crystal & symmetry & method & remark & CaSe–PbSe mixing energy (Fm-3m endmembers as reference) [meV/atom] \\
\hline
Ca3PbSe4 & #221 & r2SCAN & doubtful: it includes the strain energy of another functional's geometry & 8.507 \\